First-principles data

SiH4Se (space group Amm2) by r2SCAN+rVV10 → electron density-of-states effective mass 0.83 m₀, effective conduction band density of states (300 K) 1.9e+19 per cm³, gap to the next-higher conduction band 1.82 eV, effective mass of a hole (m*h) 1.2 m₀, density-of-states mass md* for holes 1.4 m₀, effective valence band density of states (300 K) 4.4e+19 per cm³
PbLu2Br2 (space group R-3m) by r2SCAN+rVV10 → electron density-of-states effective mass 1.5 m₀, effective conduction band density of states (300 K) 4.4e+19 per cm³, gap to the next-higher conduction band 1.41 eV, effective mass of a hole (m*h) 0.69 m₀, density-of-states mass md* for holes 1.7 m₀, effective valence band density of states (300 K) 5.7e+19 per cm³
Ra4SeS3 (space group Cmmm) by r2SCAN+rVV10 → electron density-of-states effective mass 1.1 m₀, effective conduction band density of states (300 K) 2.7e+19 per cm³, gap to the next-higher conduction band 0.00 eV, effective mass of a hole (m*h) 1.1 m₀, density-of-states mass md* for holes 3.6 m₀, effective valence band density of states (300 K) 1.7e+20 per cm³
cesium sodium hexacyanocobaltate(III) (space group P21/c) by DFT (r2SCAN) → electron density-of-states effective mass 20 m₀, effective conduction band density of states (300 K) 2.2e+21 per cm³, gap to the next-higher conduction band 0.00 eV, effective mass of a hole (m*h) 17 m₀, density-of-states mass md* for holes 17 m₀, effective valence band density of states (300 K) 1.8e+21 per cm³
PbTi3O7 (space group P21/m) by DFT (r2SCAN) → electron density-of-states effective mass 6.9 m₀, effective conduction band density of states (300 K) 4.5e+20 per cm³, gap to the next-higher conduction band 0.00 eV, effective mass of a hole (m*h) 1.8 m₀, density-of-states mass md* for holes 4.6 m₀, effective valence band density of states (300 K) 2.4e+20 per cm³
Li4GdBiO6 (space group C2) by DFT (r2SCAN) → electron density-of-states effective mass 0.42 m₀, effective conduction band density of states (300 K) 6.9e+18 per cm³, separation between the lowest conduction band and the next one of the same spin 2.74 eV, spin splitting between the conduction band edges 0.04 eV, effective mass of a hole (m*h) 3.6 m₀, density-of-states mass md* for holes 4.2 m₀
tetragonal perovskite strontium zirconate by DFT (r2SCAN) → electron density-of-states effective mass 1.6 m₀, effective conduction band density of states (300 K) 5.1e+19 per cm³, gap to the next-higher conduction band 0.00 eV, effective mass of a hole (m*h) 2.6 m₀, density-of-states mass md* for holes 8.0 m₀, effective valence band density of states (300 K) 5.7e+20 per cm³
Li2Sc(HPO4)(PO4) (space group P21) by DFT (r2SCAN) → electron density-of-states effective mass 12 m₀, effective conduction band density of states (300 K) 1.1e+21 per cm³, gap to the next-higher conduction band 0.00 eV, effective mass of a hole (m*h) 9.0 m₀, density-of-states mass md* for holes 14 m₀, effective valence band density of states (300 K) 1.4e+21 per cm³
C6H4Cl2N2O (space group C2/c) by r2SCAN+rVV10 → electron density-of-states effective mass 6.5 m₀, effective conduction band density of states (300 K) 4.2e+20 per cm³, gap to the next-higher conduction band 0.00 eV, effective mass of a hole (m*h) 5.3 m₀, density-of-states mass md* for holes 7.9 m₀, effective valence band density of states (300 K) 5.6e+20 per cm³
C9H11CdClN6O (space group P-1) by r2SCAN+rVV10 → electron density-of-states effective mass 20 m₀, effective conduction band density of states (300 K) 2.2e+21 per cm³, gap to the next-higher conduction band 0.00 eV, effective mass of a hole (m*h) 30 m₀, density-of-states mass md* for holes 9.8 m₀, effective valence band density of states (300 K) 7.7e+20 per cm³
Fe3O2(PO4)2 (space group P21/c) by r2SCAN+U → electron density-of-states effective mass 9.9 m₀, effective conduction band density of states (300 K) 7.8e+20 per cm³, separation between the lowest conduction band and the next one of the same spin 1.26 eV, effective mass of a hole (m*h) 9.1 m₀, density-of-states mass md* for holes 12 m₀, effective valence band density of states (300 K) 9.9e+20 per cm³
CsAuBr2F (space group I4/mmm) by r2SCAN+rVV10 → electron density-of-states effective mass 1.1 m₀, effective conduction band density of states (300 K) 3e+19 per cm³, gap to the next-higher conduction band 2.94 eV, effective mass of a hole (m*h) 0.099 m₀, density-of-states mass md* for holes 0.80 m₀, effective valence band density of states (300 K) 1.8e+19 per cm³
LiAgPdBr6 (space group P-31c) by r2SCAN+rVV10 → electron density-of-states effective mass 4.4 m₀, effective conduction band density of states (300 K) 2.3e+20 per cm³, gap to the next-higher conduction band 0.00 eV, effective mass of a hole (m*h) 1.1 m₀, density-of-states mass md* for holes 2.4 m₀, effective valence band density of states (300 K) 9.4e+19 per cm³
Mn(NH3)2Cl2 (space group C2/m) by r2SCAN+U+rVV10 → electron density-of-states effective mass 0.42 m₀, effective conduction band density of states (300 K) 6.8e+18 per cm³, separation between the lowest conduction band and the next one of the same spin 0.27 eV, effective mass of a hole (m*h) 3.9 m₀, density-of-states mass md* for holes 7.9 m₀, effective valence band density of states (300 K) 5.5e+20 per cm³
RbFeNbSe3 (space group P21/m) by DFT (r2SCAN) → electron density-of-states effective mass 1.8 m₀, effective conduction band density of states (300 K) 5.9e+19 per cm³, separation between the lowest conduction band and the next one of the same spin 0.08 eV, effective mass of a hole (m*h) 1.0 m₀, density-of-states mass md* for holes 2.3 m₀, effective valence band density of states (300 K) 8.5e+19 per cm³
PtSc7Cl12 (space group R-3) by DFT (r2SCAN) → electron density-of-states effective mass 4.6 m₀, effective conduction band density of states (300 K) 2.5e+20 per cm³, separation between the lowest conduction band and the next one of the same spin 0.00 eV, spin splitting between the conduction band edges 0.11 eV, effective mass of a hole (m*h) 16 m₀, density-of-states mass md* for holes 6.0 m₀